Simulation summary

TiAl (101) (P4/mmm) on WTe$_{2}$ (001) (Pmn2$_{1}$) by r2SCAN+rVV10 => work of separation 0.967 J/m², shortest distance across 2.68 Å, contact potential -0.279 eV
SrV$_{2}$O$_{6}$ (001) (Pnma) on ZrO$_{2}$ (101) (P4$_{2}$/nmc), fit 2 by r2SCAN+rVV10 => work of separation 1.12 J/m², shortest distance across 2.05 Å, interface dipole -0.114 eV
KNdTe$_{2}$ (0001) (R-3m) on Tl$_{2}$O (0001) (R-3m) by r2SCAN+rVV10 => work of separation 0.231 J/m², shortest distance across 3.45 Å, interface dipole -1.53 eV
SnO$_{2}$ (110) (P4$_{2}$/mnm) on Y$_{2}$SiO$_{5}$ (10-1) (C2/c) by r2SCAN+rVV10 => work of separation 1.36 J/m², shortest distance across 2.09 Å, interface dipole 1.30 eV
Pb (100) (Fm-3m) on ZrGeO$_{4}$ (001) (I4$_{1}$/a) by r2SCAN+rVV10 (remark: this method failed a lab check: work of separation) => work of separation 0.362 J/m²
R-3m Ti8C5(0001) on P6322 SrTa4O11(11-20) by r2SCAN+rVV10 (remark: this method failed a lab check: work of separation) => work of separation 2.74 J/m²
P63/mmc Hf(0001) on P63/mmc Li3P(0001) by r2SCAN+rVV10 (remark: this method failed a lab check: work of separation) => work of separation 1.16 J/m²
Im-3m Cr(110) on Pm-3n V3Sn(110) by r2SCAN+rVV10 => work of separation 5.37 J/m², shortest distance across 2.30 Å, contact potential 1.24 eV
TaSb$_{2}$ (001) (C2/m) on PbTi$_{3}$O$_{7}$ (100) (P2$_{1}$/m) by r2SCAN+rVV10 (remark: this method failed a lab check: work of separation) => work of separation 1.68 J/m²
P63/mmc Ti2GaC(0001) on Pnma YScO3(100) by r2SCAN+rVV10 (remark: this method failed a lab check: work of separation) => work of separation 2.58 J/m²
K$_{2}$O (111) (Fm-3m) on Sb$_{2}$Te$_{3}$ (0001) (R-3m) by r2SCAN+rVV10 => work of separation 0.447 J/m², shortest distance across 3.76 Å, interface dipole -2.33 eV
BiOCl (001) covered by Pt (111) by r2SCAN+rVV10 (remark: this method failed a lab check: a work of adhesion's change between two substrates) => work of separation 0.490 J/m², work of adhesion (at most twice the metal's surface energy) 0.487 J/m², contact angle 140 degrees
Zr$_{3}$GeO$_{8}$ (103) (I-42m) on RuAl$_{2}$ (111) (Fddd) by r2SCAN+rVV10 => work of separation 2.68 J/m², shortest distance across 1.78 Å, interface dipole 0.110 eV
RbHoS$_{2}$ (0001) (R-3m) on BiOI (001) (P4/nmm) by r2SCAN+rVV10 => work of separation 0.33 J/m², shortest distance across 3.65 Å
Fm-3m PbSe(111) on Pmn21 Ag3AsS4(010) by r2SCAN+rVV10 => work of separation 0.29 J/m², shortest distance across 2.96 Å, interface dipole -0.56 eV
InBi (001) (P4/nmm) on Ba$_{4}$As$_{2}$O (101) (I4/mmm) by r2SCAN+rVV10 (remark: this method failed a lab check: work of separation) => work of separation 0.70 J/m²
ZrSi$_{2}$ (001) (Cmcm) on NbPd$_{3}$ (101) (I4/mmm) by r2SCAN+rVV10 => work of separation 3.69 J/m², shortest distance across 2.26 Å, contact potential -0.31 eV
Zr$_{5}$Si$_{3}$ (0001) (P6$_{3}$/mcm) on ZrGe (001) (Pnma) by r2SCAN+rVV10 => work of separation 3.02 J/m², shortest distance across 2.59 Å, contact potential -0.79 eV
Fm-3m SrS(100) on Pnma LaAsTe(101) by r2SCAN+rVV10 => work of separation 0.591 J/m², shortest distance across 2.88 Å, interface dipole -0.723 eV
SrCl$_{2}$ (111) (Fm-3m) on Ba$_{3}$P$_{2}$O$_{8}$ (0001) (R-3m) by r2SCAN+rVV10 => work of separation 0.183 J/m², shortest distance across 3.37 Å, interface dipole 0.333 eV
SrMg (110) (Pm-3m) on Ca$_{4}$P$_{2}$O (001) (I4/mmm) by r2SCAN+rVV10 (remark: this method failed a lab check: work of separation) => work of separation 0.698 J/m²
C-ended Ti$_{3}$AlC (001) covered by Cr (110) by r2SCAN+rVV10 => work of separation 3.70 J/m², work of adhesion (at most twice the metal's surface energy) 3.70 J/m², spacing 1.68 Å
TaN (100) (Fm-3m) on BN (110) (F-43m) by r2SCAN+rVV10 (remark: this method failed a lab check: work of separation) => work of separation 1.74 J/m²
FeNi (001) (P4/mmm) on Ba$_{2}$ZnN$_{2}$ (001) (I4/mmm) by r2SCAN+rVV10 (remark: this method failed a lab check: work of separation) => work of separation 0.98 J/m²